Formula & Space group & Method & Remark & Result \\
\hline
rhombohedral CdAlSbSe & R3m, No. 160 & HSE06 + spin-orbit coupling & - & S$_a$ (undoped, 600 K) -125 μV/K; S$_a$ (undoped, 900 K) -114 μV/K; thermopower S (undoped, c direction, 600 K) -918 μV/K; thermopower S (undoped, c direction, 900 K) -654 μV/K \\
orthorhombic SrAu$_2$P$_4$ & Fddd, No. 70 & r2SCAN + spin-orbit coupling & The undoped crystal's own electrons and holes change the coefficient by 10 μV/K or more up to 10¹⁸ per cm³ at 300 K, up to 10¹⁹ at 600 K and up to 10²⁰ at 900 K, and the second set's often at heavier doping and lower temperature too. Those values hang on the gap, and on giving electrons and holes the same relaxation time. r2SCAN usually makes a gap too narrow. HSE06 gives these bands a gap of 0.45 eV & intrinsic S at 300 K 109 μV/K; intrinsic S at 600 K 73 μV/K; intrinsic S at 900 K 63 μV/K \\
tetragonal ZrCuSiP & P4/nmm, No. 129 & r2SCAN + spin-orbit coupling & The undoped crystal's own electrons and holes change the coefficient by 10 μV/K or more up to 10²¹ per cm³ at 300 K, up to 10²¹ at 600 K and up to 10²¹ at 900 K, and the second set's often at heavier doping and lower temperature too. Those values, of which some even have their sign reversed, hang on the overlap, and on giving electrons and holes the same relaxation time. r2SCAN can close a real gap. HSE06 gives these bands no gap & intrinsic S at 300 K -7 μV/K; intrinsic S at 600 K -14 μV/K; intrinsic S at 900 K -16 μV/K \\
tetragonal Ba4YCuW2O12 & P4/mmm, no. 123 & r2SCAN + spin-orbit coupling & The undoped crystal's own electrons and holes change the coefficient by 10 μV/K or more up to 10²⁰ per cm³ at 300 K, up to 10²¹ at 600 K and up to 10²¹ at 900 K, and the second set's often at heavier doping and lower temperature too. Those values, of which some even have their sign reversed, hang on the gap, and on giving electrons and holes the same relaxation time. r2SCAN usually makes a gap too narrow. HSE06 gives these bands a gap of 1.37 eV & S$_a$ (undoped, 300 K) -95 μV/K; S$_a$ (undoped, 600 K) -78 μV/K; S$_a$ (undoped, 900 K) -75 μV/K; thermopower S (undoped, c direction, 300 K) 603 μV/K; thermopower S (undoped, c direction, 600 K) 444 μV/K; thermopower S (undoped, c direction, 900 K) 351 μV/K \\